Simulation summary

r2SCAN with spin–orbit coupling predicts that AgIn2PSe2 in I-4m2 (remark: The undoped crystal's own electrons and holes change the coefficient by 10 μV/K or more up to 10¹⁹ per cm³ at 600 K and up to 10¹⁹ at 900 K, and the second set's often at heavier doping and lower temperature too. Those values, of which some even have their sign reversed, hang on the gap, and on giving electrons and holes the same relaxation time. r2SCAN usually makes a gap too narrow. HSE06 gives these bands a gap of 0.81 eV) has an intrinsic conductivity normalised by the relaxation time τ at 300 K of 0.0020 ×10¹⁸ per Ω m s, an intrinsic conductivity normalised by the relaxation time τ at 600 K of 0.16 ×10¹⁸ per Ω m s and an intrinsic conductivity normalised by the relaxation time τ at 900 K of 0.81 ×10¹⁸ per Ω m s. r2SCAN gives Sr2Ca6Pd in Fm-3m a net magnetization of 0.14 μ_B/atom. r2SCAN+U gives RbMn3FeO8 in Cm an electron density-of-states effective mass of 7.7 m₀, an effective density of states in the conduction band at 300 K of 5.4e+20 per cm³, a ΔE to next CB (same spin) of 0.02 eV, a mh* of 6.8 m₀, a DOS effective mass m*_DOS (holes) of 8.6 m₀ and a NV (300 K) of 6.3e+20 per cm³. r2SCAN predicts that LaCu9Sn4 in I4/mcm has an E_f of -0.19 eV per atom. r2SCAN gives Sr2ZnO3 in Immm an electron density-of-states effective mass of 0.74 m₀, an effective density of states in the conduction band at 300 K of 1.6e+19 per cm³, a CB1–CB2 separation of 2.50 eV, a mh* of 2.2 m₀, a DOS effective mass m*_DOS (holes) of 4.9 m₀ and a NV (300 K) of 2.7e+20 per cm³. PET-OMat-S (machine-learned potential) predicts that Al2CTe in I-42d has a K0 of 88 GPa. r2SCAN gives CsY4Ge5 in Cmcm a theoretical VBM–CBM gap of 0.00 eV. HSE06 gives Sr2NbN3 in C2/c an ε∞ of 5.27, a n of 2.30, a birefringence magnitude of 0.064, a normal-incidence reflectivity from ε∞ of 0.155 and an electronic polarizability of 14.9 Å³ per formula unit. r2SCAN+rVV10 gives TaWTe4 in Cm an unscreened Drude plasma energy of 2.46 eV, a lowest principal unscreened plasma frequency of 1.36 eV, a lowest plasmon excitation energy of 19.12 eV, a solar-weighted absorptance of an optically thick sample of 60 %, a light transmittance τv of a 10 nm layer of 42 % and a width of the energy range where the principal components of Re ε differ in sign of 0.00 eV. r2SCAN+DMFT at 600 K with a fixed double counting, paramagnetic predicts that HfCoPd2 in P4/mmm (double counting: fixed, bands: r2scan, kelvin: 600) has an energy gap from paramagnetic DMFT of 0.0 eV and a max. long-lived local moment mz (DMFT, PM phase) of 0.44 μ_B. PBEsol predicts that SnZrI5Cl in P1 has a hole conductivity effective mass (directional harmonic mean) of 0.739 m₀, a Voigt–Reuss–Hill shear modulus of 8.56 GPa, a polycrystalline Young's modulus (Hill) of 21.34 GPa, an ω_max(Γ) of the simulation cell of 314.5 cm^-1, an enthalpy of mixing ΔH_mix from the R-3 end members SnZrCl6 and SnZrI6 of 4.585 meV/atom and a VRH Poisson's ratio of 0.247. r2SCAN+rVV10 predicts that the (210) ordered In0.25Al0.75As surface in Pmn21 has a surface energy σ of 0.80 J/m^2. r2SCAN+U+rVV10 predicts that CsKCo2Cl8 in P-1 has an electron density-of-states effective mass of 13 m₀, an effective density of states in the conduction band at 300 K of 1.2e+21 per cm³, a ΔE to next CB (same spin) of 0.00 eV, a mh* of 7.9 m₀, a DOS effective mass m*_DOS (holes) of 8.6 m₀ and a NV (300 K) of 6.3e+20 per cm³. r2SCAN gives Cu2Mg(PO4)2 in C2 an E_f of -1.99 eV per atom. r2SCAN+rVV10 gives the (001) Ge2SbTe4 surface in C2/m (Te-terminated, with Ge beneath) a half the trace of the surface stress tensor (tensile positive) of 0.0 N/m. r2SCAN+rVV10 predicts that PbO in Cmcm has an in-plane electron effective mass of 0.34 m₀, an electron density-of-states effective mass of 0.73 m₀, an effective density of states in the conduction band at 300 K of 1.5e+19 per cm³, a CB1–CB2 separation of 1.29 eV, a mh* of 0.80 m₀ and a hole eff. mass (in-plane) of 0.59 m₀.